| Formula | Space group | Functional | Cell volume (Z = 4) [Å³] |
|---|---|---|---|
| cesium hexabromotantalate(V) (CsTaBr$_{6}$) | F-43m, no. 216 | r2SCAN+rVV10 | 1184 |